DFT results

Formula & Symmetry & Method & Result \\
\hline
FeVSbO6 & P42nm & r²SCAN+U & average vibrational frequency of the iron atoms 245 cm-1; average vibrational frequency of the vanadium atoms 307 cm-1; average vibrational frequency of the antimony atoms 233 cm-1; average vibrational frequency of the oxygen atoms 466 cm-1 \\
LaMnSbO & P4/nmm & DFT-r2SCAN & average vibrational frequency of the lanthanum atoms 124 cm-1; average vibrational frequency of the manganese atoms 164 cm-1; average vibrational frequency of the antimony atoms 114 cm-1; average vibrational frequency of the oxygen atoms 340 cm-1 \\
Cu$_{4}$TiS$_{4}$ (copper titanium sulfide) & I$\bar{4}$2m, No. 121 & DFT-r2SCAN & average vibrational frequency of the copper atoms 123 cm-1; average vibrational frequency of the titanium atoms 301 cm-1; average vibrational frequency of the sulfur atoms 271 cm-1 \\
TbCuS2 & P21/c & DFT-r2SCAN & average vibrational frequency of the terbium atoms 104 cm-1; average vibrational frequency of the copper atoms 119 cm-1; average vibrational frequency of the sulfur atoms 248 cm-1 \\